{"formula": "Cs12FeIr3F28", "sg": "Immm", "xc": "HSE06", "remark": "the magnetic order is undecided", "total magnetic moment [μB per formula unit]": 1.00}
{"formula": "Nb13O33", "sg": "C2", "xc": "r²SCAN", "total spin moment per formula unit [μB]": 0.99}
{"formula": "2H-YCuO2", "xc": "r²SCAN", "total magnetic moment [μB per formula unit]": 0.00}
{"formula": "TiReS4", "sg": "P-3m1", "xc": "r²SCAN", "net magnetisation per formula unit [μB]": 0.00}
{"formula": "MgNiGa2Al11", "sg": "I4mm", "xc": "r²SCAN", "magnetic moment [μB/formula unit]": 0.00}
{"formula": "inverse trirutile Mn2TeO6", "sg": "P4_2/mnm", "xc": "PBE", "magnetic moment [μB per formula unit]": 0.00}
{"formula": "V5MnBeSi", "sg": "Pmm2", "xc": "r²SCAN", "magnetic moment [μB per formula unit]": 0.00}
{"formula": "tetragonal YNbO4", "sg": "I41/a", "xc": "r²SCAN", "total magnetic moment per formula unit [μB]": 0.00}
{"formula": "CsTlI3", "sg": "Cm", "xc": "r²SCAN", "magnetic moment [μB/formula unit]": 0.00}
{"formula": "ScGaOBr2", "sg": "Cmcm", "xc": "r2SCAN+rVV10", "net moment [μB/formula unit]": 0.00}
{"formula": "U2O2Cl5", "sg": "Cmcm", "xc": "r²SCAN", "total magnetic moment [μB per formula unit]": 3.00}
{"formula": "rhombohedral LaFeO3", "sg": "R-3c", "xc": "optB88-vdW", "remark": "other calculations of this phase find no net moment", "net moment [μB/formula unit]": 3.26}
{"formula": "Al2MoO6", "sg": "P42/mnm", "xc": "r²SCAN", "magnetic moment [μB/formula unit]": 0.00}
{"formula": "Rb5K3O4", "sg": "Pm", "xc": "r²SCAN", "magnetic moment per formula unit [μB]": 0.00}
{"formula": "FeNiB2", "sg": "Pmn2_1", "xc": "r²SCAN", "total spin moment [μB per formula unit]": 1.77}
{"formula": "Na6CoCl8", "sg": "R-3m", "xc": "r2SCAN+U", "total spin moment [μB/formula unit]": 0.00}